{"formula": "NbGa", "sg": "Cmcm", "xc": "r²SCAN", "density [g/cc]": 8.196, "average nearest-neighbour interatomic distance [angstrom]": 2.539, "unit-cell parameter a [angstrom]": 3.544, "cell length b [angstrom]": 9.926, "length of lattice vector c [angstrom]": 3.746, "⟨dNN⟩ (Nb site, 11-fold coordination) [angstrom]": 2.909}
{"formula": "Sr₂ZnTe₂F₂", "sg": "P4̄m2", "case": "+3.6% (100) biaxial strain, out-of-plane dimension fixed", "xc": "GGA-PBEsol", "static dielectric constant ε0": 15.6}
{"formula": "Th2AlH4", "sg": "I4/mcm", "xc": "r²SCAN", "shear modulus [GPa]": 68.8, "modulus of elasticity [GPa]": 168, "lateral contraction ratio ν": 0.22, "density [g/cc]": 8.66, "bulk modulus of elasticity [GPa]": 101, "universal anisotropy index A^U": 0.05}
{"formula": "ZnSeO3", "sg": "Pnma", "expt.": "ZnSeO3 (α): density = 3.94 g/cm³", "xc": "r2SCAN+rVV10", "density [g/cc]": 5.67, "formation energy with respect to competing phases [meV/atom]": 23, "cohesive energy [eV per atom]": 3.80}